With GGA-PBE, we obtain for Cd2Hg3Se2Te3 [Cm] a unit cell volume of 678.6 Å³ and a number of atoms in the cell of 20. With GGA-PBEsol, we obtain for Bi2PtPd [No. 164] a unit cell volume (4 atoms) of 89.43 Å³ and a volume per atom of 22.36 Å³. Calculations on Ga7CdMg [No. 44] with SevenNet-l3i5 (machine-learned potential) (remark: doubtful: it relaxed to a cell whose proportions differ from the given one's by over 8%) yield a unit cell volume (Z = 2) of 353.2 Å³. Calculations on YNiIn2 [Cmcm] with r²SCAN yield a unit cell volume of 329.6 Å³ and a number of atoms in the cell of 16. With PET-MAD-S 1.6 (machine-learned potential), we obtain for Bi2Sn2Li3 [No. 12] a unit cell volume (14 atoms) of 358.7 Å³. Calculations on bismuth(III) telluride [No. 166] with PBE+D3(BJ) yield a unit cell volume (hexagonal axes) of 501.5 Å³ and a number of atoms in the cell of 15. Calculations on In2IrCa [No. 63] with GGA-PBEsol yield a unit cell volume of 349.2 Å³ and a number of formula units Z of 4. With GGA-PBE, we obtain for lithium metal [No. 225] a unit cell volume (4 atoms) of 83.19 Å³.